* NbTi4Te8 (space group #12): PBEsol+DMFT at 600 K with a fixed double counting minimum of the magnetic-ion character at the VBM and at the CBM (DMFT, 0 if gapless or if the gap is set by a wide band) 0.00 %, electronic heat capacity coefficient by DMFT 46.1 mJ/(mol K²)
* RuCo6Ag3 (space group P3m1): PBEsol+DMFT γ_el 124.5 mJ/(mol K²)
* CoSr2O4 (space group #59): r2SCAN+U energy above the ground-state hull 6 meV/atom, DOS(E_F) 0.05 per eV per atom, bare Sommerfeld coefficient 0.77 mJ/(mol K²), volumetric mass density 5.39 g/cm3
* PtTiSc (space group #189): PBEsol+DMFT γ_el 4.947 mJ/(mol K²)
* AlInBSb3 (space group #8): r²SCAN frequency of the lowest Γ-point optical mode (negative values denote imaginary frequencies) 50.44 1/cm, orientation-averaged linear thermal expansion coefficient α_L(300 K) 5.242 ppm/K, Grüneisen γ(300 K) 0.686, isobaric heat capacity at 300 K 134.46 J/(mol K), entropy S at T = 298.15 K 196.98 J/(mol K)
* ordered Nb3Mo0.25W0.75 (space group #139), ε_biax = +0.5% in the (001) plane: PBEsol+DMFT γ_el 11.716 mJ/(mol K²)
* CoFeSrSi2 (space group #119): PBEsol+DMFT γ_el 9.230 mJ/(mol K²)
* BaGe2NbN5 (space group R3m): PET-MAD, harmonic, at constant volume, on a structure that the potential relaxed and DFT didn't harmonic phonon heat capacity at 298 K calculated with a machine-learned potential 162.9 J/(mol K)
* VZrCN (space group R-3m): PBEsol+DMFT γ_el 5.912 mJ/(mol K²)
* GaCo5 (space group #12): r²SCAN energy above the ground-state hull 41 meV/atom, cohesive energy (E_coh) 4.43 eV/atom, DOS(E_F) 0.71 per eV per atom, bare Sommerfeld coefficient 10.08 mJ/(mol K²), volumetric mass density 8.93 g/cm3
* ZrPdF6 (space group #148): r²SCAN C_V at 50 K 44.0 J/(mol K), C_V at 100 K 95.2 J/(mol K), C_V at 200 K 148.0 J/(mol K), C_V at 298 K 170.4 J/(mol K), C_V at 600 K 191.2 J/(mol K), C_V at 1000 K 196.0 J/(mol K)
* CuCl3 (space group #12), uniaxial strain ε = -2.4% along [001]: PBEsol+DMFT γ_el 13.808 mJ/(mol K²)
* GaMgCa4 (space group #15): r²SCAN energy above the ground-state hull 71 meV/atom, cohesive energy (E_coh) 2.32 eV/atom, DOS(E_F) 1.00 per eV per atom, bare Sommerfeld coefficient 14.10 mJ/(mol K²), volumetric mass density 2.06 g/cm3
* GaAl2Pd3O6 (space group #12): PBEsol+DMFT γ_el 4.28 mJ/(mol K²)
* Ga4Rh3Co (space group #123): r²SCAN energy above the ground-state hull 1 meV/atom, cohesive energy (E_coh) 4.64 eV/atom, DOS(E_F) 0.25 per eV per atom, bare Sommerfeld coefficient 4.72 mJ/(mol K²), volumetric mass density 10.23 g/cm3
* PdNiLaSb2 (space group #129): r²SCAN energy above the ground-state hull 0.0 meV/atom, cohesive energy (E_coh) 4.43 eV/atom, DOS(E_F) 0.34 per eV per atom, bare Sommerfeld coefficient 4.00 mJ/(mol K²), volumetric mass density 8.49 g/cm3, E_form (SOC) -0.876 eV/atom
* Ni5TiSb (space group #123): PBEsol+DMFT γ_el 10.038 mJ/(mol K²)
* Mg7Y (space group #225): r²SCAN energy above the ground-state hull 78 meV/atom, cohesive energy (E_coh) 1.99 eV/atom, DOS(E_F) 0.50 per eV per atom, bare Sommerfeld coefficient 9.44 mJ/(mol K²), volumetric mass density 2.19 g/cm3
* Al3FeLa (space group #221): PBEsol+DMFT γ_el 3.570 mJ/(mol K²)
* Pd2Co3 (space group #164): PBEsol+DMFT γ_el 81.25 mJ/(mol K²)
* rock-salt NbC (space group Fm-3m): PBEsol with the coupling to phonons Sommerfeld coefficient 3.02 mJ/(mol K²) [expt.: Sommerfeld coefficient 2.84 mJ/(mol K²) (nearly stoichiometric, composition closest to 1:1)]
* a-Co0.84Ta0.16: r²SCAN (remark: a learned potential made the glass; some cells are partly ordered) phonon entropy S_ph (T = 300 K) 3.79 k_B per atom, zero-point energy 34.3 meV/atom
* In7PtBa2 (space group #115): r²SCAN energy above the ground-state hull 74 meV/atom, cohesive energy (E_coh) 3.19 eV/atom, DOS(E_F) 0.44 per eV per atom, bare Sommerfeld coefficient 10.3 mJ/(mol K²), volumetric mass density 7.39 g/cm3, E_form (SOC) -0.530 eV/atom
* Ga2NiSc (space group #63): r²SCAN C_V at 50 K 22.0 J/(mol K), C_V at 100 K 59.6 J/(mol K), C_V at 200 K 86.4 J/(mol K), C_V at 298 K 93.2 J/(mol K), C_V at 600 K 98.0 J/(mol K), C_V at 1000 K 99.2 J/(mol K)